We ran DFT (r2SCAN) on Sr3CdB8S16 [P2] and found that its energy of formation is -0.95 eV/atom.
When LaNiPtSn2 [P4/nmm] is calculated with DFT (r2SCAN), the electrons per atom (filled shells, Pt 5d) is 9.1, the band centre from the Fermi level (filled shells, Pt 5d) is -3.31 eV, the electrons per atom (filled shells, Sn 5s) is 1.4, the band centre from the Fermi level (filled shells, Sn 5s) is -7.80 eV, the electrons per atom (filled shells, Sn 5p) is 2.8 and the band centre from the Fermi level (filled shells, Sn 5p) is -3.09 eV.
We ran DFT-PBEsol on InAl2N3 [P3m1] (+2.25% isotropic strain within the (10-10) plane) and found that its lowest optical phonon at the zone centre (negative if imaginary) is 60.26 cm⁻¹.
We ran DFT (r2SCAN) on Al4O5 [P-1] and found that its density is 3.70 g/cm³, its energy above competing phases is 80 meV/atom, its cohesive energy is 6.16 eV/atom and its states at Fermi level is 0.02 per eV per atom.
When rock-salt MgS [Fm-3m] is calculated with GW (G₀W₀@r2SCAN), the theoretical band gap is 4.83 eV.
We ran DFT (r2SCAN) on Ti2VSn [Ama2] and found that its energy of formation is -0.27 eV/atom.
When SrNi2Al9 [P6/mmm] is calculated with rMS-RPBEl, the volume is 17.9 Å³/atom.
When Zr2PdCu [P4/mmm] (uniaxial [110] strain of +2%) is calculated with DFT (r2SCAN), the density of states within about 0.2 eV of the Fermi level is 1.038 states/eV per atom, the mean Fermi velocity is 3.424 10⁵ m/s, the energy relative to the unstrained cell is 1.901 meV/atom and the uniaxial stress, positive in tension is 1.626 GPa.